| crystal | space group | theory | remark | result |
|---|---|---|---|---|
| Ti$_6$C$_5$Sb | P$\bar{3}$m1 | r2SCAN | - | unit cell volume (Z = 1) 140.9 Å³ |
| Co2Pd3 | R-3m | r2SCAN | - | unit cell volume (hexagonal axes) 202.3 Å³; number of atoms in the cell 15 |
| Ni5PtCu4Ga2 | C2/m | r2SCAN | - | unit cell volume (24 atoms) 280.8 Å³ |
| Sr$_2$Sc$_2$O$_5$ | P4/mmm | PBEsol | - | unit cell volume (9 atoms) 127.6 Å³ |
| PtNiSi$_2$ | Pmn2$_1$ | SevenNet-l3i5 (machine-learned potential) | - | unit cell volume 110.3 Å³; number of formula units Z 2; volume per atom 13.79 Å³ |
| BaSrTiSnO$_6$ | P4$_2$/mmc | rigid-ion Morse (force field) | doubtful: the cells may differ in a second way, such as a distortion that only some of them made, so their differences needn't come from the stated change | unit cell volume (Z = 2) 261.3 Å³ |
| BeZn$_3$Te$_4$ | P$\bar{4}$3m | r2SCAN0 | - | unit cell volume 214.2 Å³; number of atoms in the cell 8; volume per atom 26.77 Å³ |
| NiPt$_3$Al$_6$ | P3m1 | PET-OMat-S (machine-learned potential) | - | unit cell volume 157.1 Å³; number of formula units Z 1 |